Task: estimate the r2SCAN meta-GGA result for AgAu$_{2}$Zn$_{6}$ (C2/m).
Answer: unscreened Drude plasma frequency ħω_p 7.79 eV, lowest unscreened intraband plasma energy over electric-field directions 6.79 eV, lowest plasmon excitation energy 10.22 eV, plasmonic quality factor −ε$_{1}$/ε$_{2}$ at 633 nm 1.4, percentage of solar radiation absorbed by an opaque slab 20 % and luminous transmittance of a 10 nm thick film 29 %

Task: estimate the r2SCAN meta-GGA result for TiTaMo$_{2}$ (Fm$\bar{3}$m).
Answer: unscreened Drude plasma frequency ħω_p 7.84 eV, lowest plasmon excitation energy 10.98 eV, plasmonic quality factor −ε$_{1}$/ε$_{2}$ at 633 nm 0.11, percentage of solar radiation absorbed by an opaque slab 33 %, luminous transmittance of a 10 nm thick film 25 % and average interband dielectric loss factor ε″ over the 800–2500 nm band 31

Task: estimate the r2SCAN+rVV10 result for Sn$_{3}$Se$_{4}$ (C2/m).
Answer: unscreened Drude plasma frequency ħω_p 2.91 eV, lowest unscreened intraband plasma energy over electric-field directions 2.52 eV, lowest plasmon excitation energy 15.88 eV, percentage of solar radiation absorbed by an opaque slab 60 %, luminous transmittance of a 10 nm thick film 36 % and spectral width of the hyperbolic regime 0.00 eV

Task: estimate the r2SCAN meta-GGA result for Mg$_{3}$Si$_{2}$ (P4$_{3}$2$_{1}$2).
Answer: unscreened Drude plasma frequency ħω_p 3.01 eV, lowest unscreened intraband plasma energy over electric-field directions 2.82 eV, lowest plasmon excitation energy 14.68 eV, percentage of solar radiation absorbed by an opaque slab 36 %, luminous transmittance of a 10 nm thick film 13 % and spectral width of the hyperbolic regime 0.00 eV

Task: estimate the r2SCAN meta-GGA result for BaNiN (P4/mmm).
Answer: unscreened Drude plasma frequency ħω_p 4.24 eV, lowest unscreened intraband plasma energy over electric-field directions 2.27 eV, lowest plasmon excitation energy 9.04 eV, plasmonic quality factor −ε$_{1}$/ε$_{2}$ at 633 nm 0.15 and percentage of solar radiation absorbed by an opaque slab 58 %

Q: What does r2SCAN meta-GGA give for Ba2AgAl4Si3 (P-4m2)?
A: The unscreened Drude plasma frequency ħω_p is 3.64 eV, the lowest unscreened intraband plasma energy over electric-field directions is 1.45 eV, the lowest plasmon excitation energy is 12.48 eV, the percentage of solar radiation absorbed by an opaque slab is 42 %, the luminous transmittance of a 10 nm thick film is 22 % and the spectral width of the hyperbolic regime is 0.00 eV.

Task: estimate the r2SCAN meta-GGA result for MgRhCu2 (F-43m).
Answer: unscreened Drude plasma frequency ħω_p 5.30 eV, lowest plasmon excitation energy 13.52 eV, plasmonic quality factor −ε$_{1}$/ε$_{2}$ at 633 nm 0.47, percentage of solar radiation absorbed by an opaque slab 37 %, luminous transmittance of a 10 nm thick film 29 % and average interband dielectric loss factor ε″ over the 800–2500 nm band 31

Q: What does r2SCAN meta-GGA give for Sc$_{3}$Cu$_{7}$Zn$_{2}$ (R$\bar{3}$m)?
A: The unscreened Drude plasma frequency ħω_p is 4.41 eV, the lowest unscreened intraband plasma energy over electric-field directions is 4.33 eV, the lowest plasmon excitation energy is 12.18 eV, the plasmonic quality factor −ε$_{1}$/ε$_{2}$ at 633 nm is 0.78, the percentage of solar radiation absorbed by an opaque slab is 33 % and the luminous transmittance of a 10 nm thick film is 38 %.

Q: What does r2SCAN meta-GGA give for Ba$_{2}$RhIrN$_{2}$ (Pmmm)?
A: The unscreened Drude plasma frequency ħω_p is 5.01 eV, the lowest unscreened intraband plasma energy over electric-field directions is 1.32 eV, the lowest plasmon excitation energy is 11.21 eV, the plasmonic quality factor −ε$_{1}$/ε$_{2}$ at 633 nm is 0.07 and the percentage of solar radiation absorbed by an opaque slab is 47 %.

Q: What does r2SCAN meta-GGA give for ZrCuSn (P6$_{3}$/mmc)?
A: The unscreened Drude plasma frequency ħω_p is 3.29 eV, the lowest unscreened intraband plasma energy over electric-field directions is 2.22 eV, the lowest plasmon excitation energy is 15.32 eV, the percentage of solar radiation absorbed by an opaque slab is 49 %, the luminous transmittance of a 10 nm thick film is 27 % and the spectral width of the hyperbolic regime is 0.00 eV.

Q: What does r2SCAN meta-GGA give for Ca$_{2}$Fe$_{5}$B$_{4}$ (Fmmm)?
A: The unscreened Drude plasma frequency ħω_p is 1.89 eV, the lowest unscreened intraband plasma energy over electric-field directions is 1.58 eV, the lowest plasmon excitation energy is 15.30 eV, the percentage of solar radiation absorbed by an opaque slab is 52 %, the luminous transmittance of a 10 nm thick film is 30 % and the spectral width of the hyperbolic regime is 0.00 eV.

Task: estimate the r2SCAN meta-GGA result for Sr3Rh2Zn4 (C2/m).
Answer: unscreened Drude plasma frequency ħω_p 4.29 eV, lowest unscreened intraband plasma energy over electric-field directions 3.19 eV, lowest plasmon excitation energy 6.04 eV, plasmonic quality factor −ε$_{1}$/ε$_{2}$ at 633 nm 0.28, percentage of solar radiation absorbed by an opaque slab 40 % and luminous transmittance of a 10 nm thick film 32 %

Task: estimate the r2SCAN meta-GGA result for Y$_{2}$Mg$_{3}$Cu (R$\bar{3}$m).
Answer: unscreened Drude plasma frequency ħω_p 3.52 eV, lowest plasmon excitation energy 11.60 eV, plasmonic quality factor −ε$_{1}$/ε$_{2}$ at 633 nm 0.93, percentage of solar radiation absorbed by an opaque slab 33 %, luminous transmittance of a 10 nm thick film 43 % and spectral width of the hyperbolic regime 0.00 eV

Task: estimate the r2SCAN meta-GGA result for Ag$_{4}$Zn$_{2}$Sn (I4/mmm).
Answer: unscreened Drude plasma frequency ħω_p 6.77 eV, lowest plasmon excitation energy 10.26 eV, plasmonic quality factor −ε$_{1}$/ε$_{2}$ at 633 nm 1.1, percentage of solar radiation absorbed by an opaque slab 20 %, luminous transmittance of a 10 nm thick film 19 % and spectral width of the hyperbolic regime 0.00 eV

Q: What does r2SCAN meta-GGA give for nickel monogermanide (P6$_{3}$/mmc)?
A: The unscreened Drude plasma frequency ħω_p is 7.39 eV, the lowest unscreened intraband plasma energy over electric-field directions is 5.82 eV, the lowest plasmon excitation energy is 18.62 eV, the plasmonic quality factor −ε$_{1}$/ε$_{2}$ at 633 nm is 0.11, the percentage of solar radiation absorbed by an opaque slab is 34 % and the luminous transmittance of a 10 nm thick film is 27 %.

Task: estimate the r2SCAN+rVV10 result for NbVCTe$_{2}$ (P3m1).
Answer: unscreened Drude plasma frequency ħω_p 1.99 eV, lowest unscreened intraband plasma energy over electric-field directions 0.81 eV, lowest plasmon excitation energy 19.67 eV, percentage of solar radiation absorbed by an opaque slab 50 %, luminous transmittance of a 10 nm thick film 26 % and spectral width of the hyperbolic regime 0.00 eV

Task: estimate the r2SCAN meta-GGA result for BaCuTe$_{2}$S$_{4}$ (I$\bar{4}$2m).
Answer: unscreened Drude plasma frequency ħω_p 3.55 eV, lowest unscreened intraband plasma energy over electric-field directions 1.97 eV, lowest plasmon excitation energy 14.59 eV, plasmonic quality factor −ε$_{1}$/ε$_{2}$ at 633 nm 0.34, percentage of solar radiation absorbed by an opaque slab 55 % and luminous transmittance of a 10 nm thick film 57 %

Q: What does r2SCAN meta-GGA give for Ta$_{3}$Nb$_{2}$Pt (P4/mmm)?
A: The unscreened Drude plasma frequency ħω_p is 5.60 eV, the lowest unscreened intraband plasma energy over electric-field directions is 4.43 eV, the lowest plasmon excitation energy is 21.87 eV, the plasmonic quality factor −ε$_{1}$/ε$_{2}$ at 633 nm is 0.37, the percentage of solar radiation absorbed by an opaque slab is 33 % and the luminous transmittance of a 10 nm thick film is 21 %.

Task: estimate the r2SCAN meta-GGA result for MgZr$_{2}$Pt (P4mm).
Answer: unscreened Drude plasma frequency ħω_p 4.27 eV, lowest unscreened intraband plasma energy over electric-field directions 3.36 eV, lowest plasmon excitation energy 14.32 eV, plasmonic quality factor −ε$_{1}$/ε$_{2}$ at 633 nm 0.19, percentage of solar radiation absorbed by an opaque slab 39 % and luminous transmittance of a 10 nm thick film 20 %

Q: What does r2SCAN meta-GGA give for HfZrBiP (P6$_{3}$mc)?
A: The unscreened Drude plasma frequency ħω_p is 2.47 eV, the lowest unscreened intraband plasma energy over electric-field directions is 2.34 eV, the lowest plasmon excitation energy is 18.27 eV, the percentage of solar radiation absorbed by an opaque slab is 48 %, the luminous transmittance of a 10 nm thick film is 27 % and the spectral width of the hyperbolic regime is 0.00 eV.

Q: What does r2SCAN meta-GGA give for Mg$_{5}$AgIn$_{2}$Ga$_{2}$ (P4/mbm)?
A: The unscreened Drude plasma frequency ħω_p is 5.21 eV, the lowest unscreened intraband plasma energy over electric-field directions is 4.52 eV, the lowest plasmon excitation energy is 11.65 eV, the plasmonic quality factor −ε$_{1}$/ε$_{2}$ at 633 nm is 1.4, the percentage of solar radiation absorbed by an opaque slab is 18 % and the luminous transmittance of a 10 nm thick film is 20 %.

Task: estimate the r2SCAN+rVV10 result for SrY$_{4}$Se$_{5}$ (C2/m).
Answer: unscreened Drude plasma frequency ħω_p 3.74 eV, lowest unscreened intraband plasma energy over electric-field directions 2.63 eV, lowest plasmon excitation energy 2.48 eV, transparency bandwidth above the plasmon resonance 0.00 eV, plasmonic quality factor −ε$_{1}$/ε$_{2}$ at 633 nm 1.6 and percentage of solar radiation absorbed by an opaque slab 39 %

Q: What does r2SCAN meta-GGA give for Y$_{2}$AgGa$_{8}$ (P4/mmm)?
A: The unscreened Drude plasma frequency ħω_p is 5.36 eV, the lowest unscreened intraband plasma energy over electric-field directions is 4.30 eV, the lowest plasmon excitation energy is 13.91 eV, the plasmonic quality factor −ε$_{1}$/ε$_{2}$ at 633 nm is 0.40, the percentage of solar radiation absorbed by an opaque slab is 27 % and the luminous transmittance of a 10 nm thick film is 14 %.

Task: estimate the r2SCAN meta-GGA result for SrYPd$_{2}$P$_{2}$ (P$\bar{3}$m1).
Answer: unscreened Drude plasma frequency ħω_p 3.90 eV, lowest unscreened intraband plasma energy over electric-field directions 0.50 eV, lowest plasmon excitation energy 1.29 eV, transparency bandwidth above the plasmon resonance 0.00 eV, plasmonic quality factor −ε$_{1}$/ε$_{2}$ at 633 nm 0.00 and percentage of solar radiation absorbed by an opaque slab 51 %

Q: What does r2SCAN meta-GGA give for Sc$_{2}$PdS (Cmcm)?
A: The unscreened Drude plasma frequency ħω_p is 3.90 eV, the lowest unscreened intraband plasma energy over electric-field directions is 1.83 eV, the lowest plasmon excitation energy is 11.70 eV, the plasmonic quality factor −ε$_{1}$/ε$_{2}$ at 633 nm is 0.13, the percentage of solar radiation absorbed by an opaque slab is 48 % and the luminous transmittance of a 10 nm thick film is 45 %.

Task: estimate the r2SCAN meta-GGA result for Ag$_{2}$Au$_{2}$Ga$_{3}$ (C2/m).
Answer: unscreened Drude plasma frequency ħω_p 5.74 eV, lowest unscreened intraband plasma energy over electric-field directions 4.31 eV, lowest plasmon excitation energy 11.77 eV, plasmonic quality factor −ε$_{1}$/ε$_{2}$ at 633 nm 0.56, percentage of solar radiation absorbed by an opaque slab 29 % and luminous transmittance of a 10 nm thick film 18 %

Task: estimate the r2SCAN meta-GGA result for CaLa (P$\bar{3}$m1).
Answer: unscreened Drude plasma frequency ħω_p 2.41 eV, lowest unscreened intraband plasma energy over electric-field directions 2.16 eV, lowest plasmon excitation energy 8.37 eV, plasmonic quality factor −ε$_{1}$/ε$_{2}$ at 633 nm 0.46, percentage of solar radiation absorbed by an opaque slab 38 % and luminous transmittance of a 10 nm thick film 31 %

Task: estimate the r2SCAN meta-GGA result for La2PtCu2 (C2/m).
Answer: unscreened Drude plasma frequency ħω_p 2.93 eV, lowest unscreened intraband plasma energy over electric-field directions 2.63 eV, lowest plasmon excitation energy 11.56 eV, plasmonic quality factor −ε$_{1}$/ε$_{2}$ at 633 nm 0.47, percentage of solar radiation absorbed by an opaque slab 41 % and luminous transmittance of a 10 nm thick film 39 %

Task: estimate the r2SCAN meta-GGA result for Nb3B2 (P4/mbm).
Answer: unscreened Drude plasma frequency ħω_p 4.69 eV, lowest unscreened intraband plasma energy over electric-field directions 4.25 eV, lowest plasmon excitation energy 22.63 eV, percentage of solar radiation absorbed by an opaque slab 42 %, luminous transmittance of a 10 nm thick film 19 % and spectral width of the hyperbolic regime 0.00 eV

Q: What does r2SCAN meta-GGA give for BaCo$_{2}$GeP (I4mm)?
A: The unscreened Drude plasma frequency ħω_p is 3.48 eV, the lowest unscreened intraband plasma energy over electric-field directions is 2.67 eV, the lowest plasmon excitation energy is 12.50 eV, the plasmonic quality factor −ε$_{1}$/ε$_{2}$ at 633 nm is 0.09, the percentage of solar radiation absorbed by an opaque slab is 51 % and the luminous transmittance of a 10 nm thick film is 41 %.

Task: estimate the r2SCAN+rVV10 result for LaPdBi2 (P4/nmm).
Answer: unscreened Drude plasma frequency ħω_p 4.16 eV, lowest unscreened intraband plasma energy over electric-field directions 2.53 eV, lowest plasmon excitation energy 12.30 eV, percentage of solar radiation absorbed by an opaque slab 41 %, luminous transmittance of a 10 nm thick film 34 % and spectral width of the hyperbolic regime 0.00 eV

Task: estimate the r2SCAN meta-GGA result for Ca$_{2}$Zn$_{3}$Ga$_{5}$ (P$\bar{4}$m2).
Answer: unscreened Drude plasma frequency ħω_p 5.46 eV, lowest unscreened intraband plasma energy over electric-field directions 3.84 eV, lowest plasmon excitation energy 13.19 eV, plasmonic quality factor −ε$_{1}$/ε$_{2}$ at 633 nm 0.06, percentage of solar radiation absorbed by an opaque slab 38 % and luminous transmittance of a 10 nm thick film 16 %